At the MACE-MPA-0+D3(BJ) (machine-learned potential) level, Na3BiO4 (space group I4/mmm) shows a volume of the conventional unit cell of 208.9 Å³ and a number of formula units Z of 2. At the DFT-r2SCAN level, TiCeGe (space group I4/mmm, tetragonal) shows a volume of the conventional unit cell (Z = 4) of 274.8 Å³. According to DFT-PBEsol, Ga<sub>3</sub>InPSb<sub>3</sub> (space group Amm2, orthorhombic) has a volume of the conventional unit cell (16 atoms) of 445.3 Å³. At the DFT-r2SCAN level, Rh<sub>3</sub>MgB (space group P6<sub>3</sub>/mmc, hexagonal) shows a volume of the conventional unit cell (10 atoms) of 132.3 Å³ and a volume per atom of 13.23 Å³. According to MACE-MPA-0 (machine-learned potential), Rh<sub>2</sub>Cr (space group C2/m, monoclinic) has a volume of the conventional unit cell (Z = 2) of 80.85 Å³. According to DFT-PBE, Ca<sub>2</sub>SrLi<sub>2</sub> (space group P4<sub>2</sub>/mnm, tetragonal) has a volume of the conventional unit cell of 719.8 Å³ and a number of formula units Z of 4. At the DFT-r2SCAN level, PbZn<sub>2</sub>Si<sub>6</sub>As<sub>8</sub> (space group P4<sub>3</sub>32, cubic) shows a volume of the conventional unit cell (Z = 4) of 1601 Å³. At the DFT-r2SCAN level, V<sub>2</sub>NaO<sub>4</sub> (space group P2/m, monoclinic) shows a volume of the conventional unit cell of 81.27 Å³, a number of formula units Z of 1 and a volume per atom of 11.61 Å³. At the DFT-PBEsol level, CoN (space group F-43m) shows a volume of the conventional unit cell of 73.97 Å³, a number of formula units Z of 4 and a volume per atom of 9.246 Å³. According to PET-MAD-S 1.6 (machine-learned potential), AlInSrTe<sub>4</sub> (space group P4/nbm, tetragonal) has a volume of the conventional unit cell of 496.8 Å³ and a number of atoms in the cell of 14. According to PET-MAD-S 1.6 (machine-learned potential), PbLi<sub>2</sub>GeS<sub>4</sub> (space group I-42m, tetragonal) has a volume of the conventional unit cell (Z = 2) of 335.9 Å³ and a volume per atom of 20.99 Å³. At the DFT-PBEsol level, B<sub>4</sub>NP<sub>2</sub>As (space group Cm, monoclinic) shows a volume of the conventional unit cell of 175.7 Å³ and a number of formula units Z of 2.